Crystal; Symmetry; Method; Result
cubic La4SeO3; Pm-3m, #221; WC; "volume of the conventional unit cell (Z = 1) 160.5 Å³; volume per atom 20.06 Å³"
tetragonal Ba2SnTiO6; P4mm, #99; GGA-PBE; volume of the conventional unit cell (10 atoms) 140.9 Å³
orthorhombic ZrHfO4; Pmmm, #47; GGA-PBEsol; volume of the conventional unit cell (12 atoms) 150.4 Å³
orthorhombic Ba3Ti2O7; Fmm2, #42; AM05; volume of the conventional unit cell (48 atoms) 685.4 Å³
monoclinic NbMo4N3; C2/m, #12; r²SCAN; "volume of the conventional unit cell 188.3 Å³; number of atoms in the cell 16"
orthorhombic Bi2PuO6; Immm, #71; r²SCAN; "volume of the conventional unit cell 240.3 Å³; number of formula units Z 2; volume per atom 13.35 Å³"
tetragonal Hf2Pd9Pt; P4/mmm, #123; r²SCAN; "volume of the conventional unit cell 186.8 Å³; number of atoms in the cell 12; volume per atom 15.57 Å³"
tetragonal RhPt4Au4; I4/mmm, #139; r²SCAN; "volume of the conventional unit cell 288.9 Å³; number of formula units Z 2"
Ti2WC2; R3m; HSE; volume of the conventional unit cell (hexagonal axes, Z = 3) 171.4 Å³
trigonal Ga2ReN3; P3, #143; r²SCAN; volume of the conventional unit cell (72 atoms) 807.8 Å³
tetragonal Cr2Ir3Zn; P4/mmm, #123; MACE-MPA-0 (machine-learned potential); "volume of the conventional unit cell 81.30 Å³; number of formula units Z 1"
tetragonal TiTaW2Mo4; P4/mmm, #123; EAM (force field); volume of the conventional unit cell (Z = 1) 129.9 Å³
tetragonal MgTiGa2; P4/mmm, #123; MS2; volume of the conventional unit cell (4 atoms) 64.65 Å³
orthorhombic In3GaSbAs3; Pmm2, #25; r²SCAN; "volume of the conventional unit cell 229.1 Å³; number of formula units Z 1; volume per atom 28.64 Å³"
Hg3SeTe2; C2221; PET-OMat-S (machine-learned potential); "volume of the conventional unit cell 835.7 Å³; number of formula units Z 4"
Fe3Si; Fm-3m; revPBE; "volume of the conventional unit cell 178.9 Å³; number of formula units Z 4"
triclinic Li2CuPdCl6; P1, #1; r²SCAN; "volume of the conventional unit cell (10 atoms) 207.2 Å³; volume per atom 20.72 Å³"
monoclinic WNb6; C2/m, #12; GGA-PBEsol; "volume of the conventional unit cell 240.1 Å³; number of atoms in the cell 14; volume per atom 17.15 Å³"
orthorhombic La2Sn5; Cmmm, #65; GGA-PBE; "volume of the conventional unit cell 800.0 Å³; number of atoms in the cell 28"
marcasite-type RuSb2; -; PET-MAD-S 1.6 (machine-learned potential); "volume of the conventional unit cell (Z = 2) 129.3 Å³; volume per atom 21.55 Å³"
tetragonal Sr2CuO2Br2; I4/mmm, #139; GGA-PBEsol; "volume of the conventional unit cell 272.4 Å³; number of formula units Z 2; volume per atom 19.46 Å³"
cubic ZrNi2Zn20; Fd-3m, #227; r²SCAN; volume of the conventional unit cell (Z = 8) 2580 Å³
monoclinic C10H16N6O6; P2_1/c, #14; r2SCAN+rVV10; volume of the conventional unit cell (76 atoms) 655.9 Å³
SnSi5C6; Pmm2; GFN1-xTB (tight binding); volume of the conventional unit cell (12 atoms) 138.6 Å³